Computed values

| compound | space group | case | method | remark | result |
|---|---|---|---|---|---|
| Y2In(130) surface | No. 194 | - | r2SCAN meta-GGA | - | work function 3.4 eV |
| Mg5Ga3 | Cmmm | - | r2SCAN meta-GGA | - | electrons per atom (filled shells, Ga 4s) 1.6; band centre from the Fermi level (filled shells, Ga 4s) -6.00 eV; electrons per atom (filled shells, Ga 4p) 3.1; band centre from the Fermi level (filled shells, Ga 4p) -2.66 eV |
| CaZrV2O7 | C2 | - | r2SCAN+U | - | formation energy -3.0 eV per atom |
| stage-1 EuC6 | - | - | r2SCAN meta-GGA | - | field gradient Vzz (Eu) -19.2 ×10²¹ V/m²; field gradient's asymmetry (Eu) 0.00; quadrupole coupling size (Eu) 420 MHz; highest NQR line (Eu) 126 MHz; field gradient Vzz (C) 0.69 ×10²¹ V/m²; field gradient's asymmetry (C) 0.05 |
| LaHICl | P63mc | - | r2SCAN+rVV10 | - | mean phonon frequency (La) 123 cm-1; mean phonon frequency (H) 920 cm-1; mean phonon frequency (I) 87 cm-1; mean phonon frequency (Cl) 163 cm-1 |
| Sn7Se5Te2 | R-3m | - | r2SCAN meta-GGA | - | lowest optical phonon at the zone centre (negative if imaginary) -55.10 cm⁻¹ |
| Sr2VO4 | No. 139 | start: r²SCAN | G0W0@r2SCAN | - | splitting of the conduction edge between the spins by G0W0 from r2SCAN 0.00 eV; splitting of the valence edge between the spins by G0W0 from r2SCAN 0.00 eV |
| LaGeSbO6 | P312 | - | r2SCAN meta-GGA | - | mean on site force constant (La) 151 N/m; mean on site force constant (Ge) 421 N/m; mean on site force constant (Sb) 627 N/m; mean on site force constant (O) 231 N/m |
| SbSeS | No. 8 | - | r2SCAN+rVV10 | - | hole mass (harmonic mean over directions) 0.527 m_e |
| InSnSe | P-3m1 | at 300 K | r2SCAN+rVV10 | - | median speed (heat carriers along the best direction) 1.2 km/s; median lifetime (heat carriers along the best direction) 20 ps |
| RhPd3 | Pm-3m | neutral C interstitial, 32-atom cell | DFT (PBEsol) | - | density of states within about 0.4 eV of the Fermi level 1.532 states/eV per atom |
| CrMnGaC | No. 186 | - | r2SCAN meta-GGA | - | field gradient Vzz (C) 0.63 ×10²¹ V/m²; field gradient's asymmetry (C) 0.00 |
| RhCu7 | P4/mmm | - | GFN1-xTB (tight binding) | - | elastic constant C44 35.58 GPa; Poisson's ratio (Hill average) 0.367; longitudinal speed of sound in a polycrystal 3.784 km/s; transverse speed of sound in a polycrystal 1.736 km/s; elastic Debye temperature 242.8 K |
| GeAs (2L) | - | - | r2SCAN+rVV10 | - | work of separation 0.296 J/m²; shear stiffness 30.0 GPa/nm; gap between the layers' outermost nuclei 1.87 Å |
| Sc3C2 | No. 164 | 15 GPa | MACE-MPA-0 (machine-learned potential) | doubtful: it relaxed to a cell whose proportions differ from the given one's by over 8% | lowest optical phonon at the zone centre (negative if imaginary) 161.8 cm⁻¹ |
| Rh2HfAl(102) surface | No. 139 | - | r2SCAN meta-GGA | - | surface energy 2.2 J/m² |
| TaW2S6 | No. 8 | +1.6% strain along [010], no Poisson relaxation | DFT-LDA | - | density of states within about 0.2 eV of the Fermi level 0.293 states/eV per atom |
| HgZnS2 | No. 115 | native S interstitial | r2SCAN with HSE06 band edges | - | transition level above valence band (+1/0) 0.70 eV; transition level below conduction band (+1/0) 0.84 eV |
| POF | P21 | - | r2SCAN+rVV10 | - | nearest neighbours (P–F) 1.59 Å; nearest neighbours (P–O) 1.61 Å |
| SrLa2S2F4 | No. 139 | under biaxial strain of +0.5% in the (001) plane | PET-MAD-S 1.6 (machine-learned potential) | - | volume 18 Å³ per atom |
| Mn3Rh2Se8 | No. 12 | - | r2SCAN meta-GGA | - | field gradient Vzz (Rh) 2.43 ×10²¹ V/m²; field gradient's asymmetry (Rh) 0.35 |
| P-62m CaAgP(10-10) on F-43m CuI(111)A | - | - | r2SCAN+rVV10 with HSE06 band edges | - | valence offset (film less substrate) 0.960 eV; conduction offset (film less substrate) -1.45 eV |
| C24H34N4O6 | No. 2 | - | r2SCAN+rVV10 shifted to the HSE06 gap | - | refractive index at 589 nm (at 55° from a) 1.53; refractive index at 589 nm (at 41° from a) 1.78; refractive index at 589 nm (at 35° from b) 1.89 |
| Ac3Cu2AlO9 | No. 164 | - | r2SCAN meta-GGA | - | formation energy -2.7 eV per atom |
| ZrNb2Ir | No. 216 | - | r2SCAN meta-GGA | - | states at the Fermi level per eV per atom of its element (Zr 4d) 0.34; states at the Fermi level per eV per atom of its element (Nb 4d) 0.78; states at the Fermi level per eV per atom of its element (Ir 5d) 0.49 |
| Sn5Te6 | No. 166 | - | PBEsol+SOC | - | phonon-limited resistivity at 300 K 77 μΩ cm |
| Mg2Zn6Ga | No. 164 | - | r2SCAN meta-GGA | - | field gradient Vzz (Mg) 0.76 ×10²¹ V/m²; field gradient's asymmetry (Mg) 0.00; quadrupole coupling size (Mg) 3.64 MHz; highest NQR line (Mg) 1.09 MHz; field gradient Vzz (Zn) -1.50 ×10²¹ V/m²; field gradient's asymmetry (Zn) 0.19 |
| CsLiAgCl3 | Cmcm | - | r2SCAN+rVV10 | - | energy above hull 23 meV/atom; cohesive energy 3.28 eV/atom; density 3.78 g/cm³ |
| In2AlGaSe6 | No. 1 | uniaxial strain ε = +1.5% along [001] | PBEsol0 | - | theoretical band gap 2.5 eV |
| Li2RuO3 | No. 15 | C2 ordering, 56% unlike pairs | DFT (PBEsol) | doubtful | volume 9 Å³ per atom |
| Ta5Cr4 | No. 139 | under biaxial strain of -2% in the (110) plane | r2SCAN meta-GGA | - | volume 15 Å³ per atom |
| Fm-3m ScB12(100) on I4/mmm Ba4As2O(001) | - | - | r2SCAN+rVV10 with HSE06 band edges | this method failed a lab check: a barrier's change between two metals on one substrate | electron barrier 0.62 eV; hole barrier 0.52 eV |